DFT results

Ba5P2OSe in P4/mmm / WC (remark: doubtful: it includes the strain energy of another functional's geometry) / E_form: -1.5 eV/atom
PrAs in Fm-3m / PBE0 / E_form: -1.8 eV/atom; vs experiment: formation enthalpy = -73.4 kcal/mol (NaCl structure)
GeTe2 in I-42d / HSEsol / E_form: 0.0 eV/atom
Ti2TaNbCo12 intermetallic in P4/mmm / WC (remark: doubtful: it includes the strain energy of another functional's geometry) / E_form: -0.3 eV/atom
Mg7Mo2O10 in C2/m / r²SCAN+U / E_form: -2.6 eV/atom
Ti5Rh6Zn in Immm / r²SCAN / E_form: -0.8 eV/atom
aluminum titanium oxide Al4Ti3O12 in C2/m / HSE06 / E_form: -3.2 eV/atom
Cr2ZnB in P63/mmc / HSE06 / E_form: 0.6 eV/atom
potassium copper hydride KCuH2 in I-42d / PET-MAD-S 1.6+D3(BJ) (machine-learned potential) / E_form: -0.1 eV/atom
RaAl2Sn2 intermetallic in I4/mmm / r²SCAN / E_form: -0.3 eV/atom
lanthanum europium palladium silicide LaEuPd4Si4 in P4/mmm / r²SCAN / E_form: -0.9 eV/atom
NiCu3Au2 in Cmmm / r²SCAN / E_form: 0.0 eV/atom
Pd2CaAsP in I4mm / r²SCAN / E_form: -0.9 eV/atom
LiBaScTe3 in Cmcm / r²SCAN+rVV10 / E_form: -1.6 eV/atom
Li2GeMoN4 in I-4 / r²SCAN / E_form: -0.6 eV/atom
yttrium aluminum gallium oxide Y4Al3GaO12 in P-1 / mBEEF (remark: doubtful: it includes the strain energy of another functional's geometry) / E_form: -3.5 eV/atom
MoWRh6 intermetallic in P-6m2 / r²SCAN / E_form: -0.3 eV/atom
calcium lanthanum tantalum oxide Ca2LaTaO6 in R-3 / GAM / E_form: -2.7 eV/atom
Ca2Ir3As4 in P4mm / HSE06 (remark: doubtful: it includes the strain energy of another functional's geometry) / E_form: -0.7 eV/atom
zinc germanide Zn2Ge3 in C2/m / GGA-PBEsol / E_form: 0.2 eV/atom
cadmium mercury zinc telluride CdHgZn2Te4 in P3m1 / GGA-PBEsol / E_form: -0.3 eV/atom
SnBe2GeAs4 in I-4 / HSE06 / E_form: -0.3 eV/atom
lanthanum iridium silicide La3Ir2Si4 in C2/m / r²SCAN / E_form: -1.0 eV/atom
nickel zirconium fluoride NiZrF6 in R-3 / LDA (remark: doubtful: it includes the strain energy of another functional's geometry) / E_form: -3.1 eV/atom